Computed values

1. MnCl2·2H2O (space group C2/m, no. 12): r2SCAN+U+rVV10 ⟨q_Bader⟩(Mn) 1.53 e, ⟨q_Bader⟩(O) -1.26 e, ⟨q_Bader⟩(H) 0.62 e, ⟨q_Bader⟩(Cl) -0.75 e
2. Nb2VGe6 (space group C222): r2SCAN meta-GGA Ge 4p orbital occupancy per atom 2.6, Ge 4p-band center vs. EF (occupied states) -4.09 eV
3. NiSeO2 (space group P1, no. 1): HSE06 hybrid DFT largest sphere-integrated Ni moment magnitude 1.65 μ_B
4. MgYIr2Ga2 (space group P-3m1), -2% biaxial strain in the (0001) plane: LDA+SOC calculated VBM–CBM gap 0.00 eV
5. W3La2O12 (space group C2/c, no. 15), (010) facet, outermost layer 4 O, subsurface 2 O, from the bulk band edges: r2SCAN meta-GGA E_vac − E_CBM 3.51 eV
6. Cd4SSeTe2 (space group P3m1, no. 156): DFT (PBEsol) softest optical mode frequency at q = 0 (negative if unstable) 23.11 cm⁻¹
7. K2Ca2BiP (space group P4mm): r2SCAN+rVV10 energy above the convex hull 50 meV per atom, cohesive energy 2.95 eV/atom, density 3.13 g/cm3, heat of formation with spin-orbit effects included -0.883 eV/atom
8. PtNb8 (space group I4/mmm, no. 139): r2SCAN meta-GGA N(EF) with SOC 0.78 per eV per atom, E_coh (SOC) 6.43 eV/atom
9. ScCuBaTeSe2 (space group Cmcm, no. 63), conduction electrons: r2SCAN with spin–orbit coupling (remark: The undoped crystal's own electrons and holes change the coefficient by 10 μV/K or more up to 10¹⁸ per cm³ at 600 K and up to 10¹⁹ at 900 K, and the second set's often at heavier doping and lower temperature too. Those values, of which some even have their sign reversed, hang on the gap, and on giving electrons and holes the same relaxation time. r2SCAN usually makes a gap too narrow. HSE06 gives these bands a gap of 0.93 eV) S at carrier concentration 1e+18 cm⁻³ and T = 600 K -366 uV/K, S at carrier concentration 1e+19 cm⁻³ and T = 600 K -376 uV/K, S at carrier concentration 1e+20 cm⁻³ and T = 600 K -192 uV/K, S at carrier concentration 1e+21 cm⁻³ and T = 600 K -64 uV/K
10. CdMgSTe (space group R3m, no. 160), Mn-for-Cd substitution (next to 1 S and 3 Te), 1-in-8 replacement: HISS calculated largest gap near EF 1.452 eV, calculated occupied-unoccupied gap 1.452 eV, net spin magnetisation per cell 5 μ_B, maximum local spin moment 4.466 μ_B
11. CrBO3 (space group Pnma, no. 62): r2SCAN+U magnetic moment per atom 0.00 μB/atom
12. hexagonal BiRb3, holes in the valence band: HSE06 with spin–orbit coupling maximum S²σ/τ at 300 K 17 ×10¹⁰ W/(m K² s), maximum S²σ/τ at 600 K 14 ×10¹⁰ W/(m K² s), maximum S²σ/τ at 900 K 6.5 ×10¹⁰ W/(m K² s)